First-principles data

amorphous Fe76Hf16Cr8 by r²SCAN (remark: a learned potential made the glass) -> harmonic specific heat at 100 K 0.198 kJ/(kg K), harmonic specific heat at 150 K 0.257 kJ/(kg K), harmonic specific heat at 200 K 0.286 kJ/(kg K), harmonic specific heat at 250 K 0.301 kJ/(kg K), harmonic specific heat at 300 K 0.310 kJ/(kg K), harmonic specific heat at 400 K 0.319 kJ/(kg K)
CdSe/CdSe0.8125Te0.1875 on GaSb(001) by HSE06 + SOC -> barrier height for electrons going from CdSe to CdSe<sub>0.8125</sub>Te<sub>0.1875</sub> 0.086 eV, barrier height for holes going from CdSe to CdSe<sub>0.8125</sub>Te<sub>0.1875</sub> -0.286 eV, calculated energy gap of CdSe 1.388 eV, calculated energy gap of CdSe<sub>0.8125</sub>Te<sub>0.1875</sub> 1.189 eV
orthorhombic Sr<sub>2</sub>YCo<sub>2</sub>GaO<sub>7</sub> [#46] by HSE06 -> highest Co on-site moment magnitude within atom-centered spheres 2.50 μB
hexagonal La<sub>3</sub>RhIrPtSn<sub>3</sub> [#174] by r²SCAN -> V/N 23.3 Å³ per atom
Fd-3m Ge(110) on P-4m2 AlGaAs2(100) [zincblende (110)], fit 3 by r2SCAN+rVV10 with dielectric-dependent hybrid r2SCAN band edges (remark: this method missed its lab check) -> barrier height for holes going from Ge to AlGaAs<sub>2</sub> 0.98 eV, barrier height for electrons going from AlGaAs<sub>2</sub> to Ge -0.26 eV
wurtzite ZnSe [#186], point defect V<sub>Zn</sub><sup>0</sup>, Zn-rich by r²SCAN -> unrelaxed formation energy E<sub>f</sub> 3.83 eV, change in net magnetic moment 0.0 μB
anti-K2NiF4-type Ca<sub>4</sub>Sb<sub>2</sub>O, point defect V<sub>O</sub> by r2SCAN+rVV10 with HSE06 band edges (remark: further charges may be stable) -> (+/0) CTL above the VBM 1.00 eV, (+/0) CTL below the CBM 0.54 eV
CdZn2Se2Te [P3m1] by HSE06 -> ΔH<sub>f</sub> -0.71 eV per atom
tetragonal CaLa<sub>2</sub>O<sub>2</sub> [#139] by r2SCAN+rVV10 -> plasma frequency ω<sub>p</sub> 2.70 eV, root-mean-square Fermi velocity 4.08 ×10⁵ m/s, ρλ 29.7 ×10⁻¹⁶ Ω m², minimum plasma energy ħω_p 1.61 eV, Drude plasma energy (maximum over directions) 3.11 eV, ρλ product along the best axis 22.7 ×10⁻¹⁶ Ω m²
monoclinic Ba<sub>4</sub>SbI<sub>5</sub> [#12] by r²SCAN -> effective mass of electrons 0.49 m0
monoclinic NaPdCl<sub>4</sub> [#14] by r2SCAN+rVV10 -> ΔE<sub>hull</sub> 39 meV per atom, cohesion energy 2.94 eV per atom, crystallographic density D<sub>x</sub> 3.28 g/cc
BaAlSi4O3N5 [Cmc21] by r²SCAN -> shortest Si–O distance 1.61 Å, shortest Si–N distance 1.64 Å, shortest Al–O distance 1.75 Å, shortest Ba–O distance 2.86 Å
cubic CaF<sub>2</sub> [#225], nearest-neighbor F<sub>i</sub>–F<sub>i</sub> pair by PBE0 -> complex binding energy (F<sub>i</sub><sup>0</sup> + F<sub>i</sub><sup>0</sup> → (F<sub>i</sub>-F<sub>i</sub>)<sup>0</sup>, > 0 is attractive) 0.14 eV, complex binding energy (F<sub>i</sub><sup>-</sup> + F<sub>i</sub><sup>0</sup> → (F<sub>i</sub>-F<sub>i</sub>)<sup>-</sup>, > 0 is attractive) 0.11 eV, complex binding energy (F<sub>i</sub><sup>-</sup> + F<sub>i</sub><sup>-</sup> → (F<sub>i</sub>-F<sub>i</sub>)<sup>2-</sup>, > 0 is attractive) -0.21 eV
Co8Cu [I4/mmm] by r²SCAN -> crystallographic density D<sub>x</sub> 9.06 g/cc, cohesion energy 4.58 eV per atom, density of states at the Fermi level 0.62 per eV per atom
Li3Tb3ZrS8 [R-3m] by HSE06 (remark: 4f levels left out) -> calculated bandgap 2.43 eV
hexagonal Cu<sub>10</sub>AlCo [#189] by PBEsol -> V/N 11.5 Å³ per atom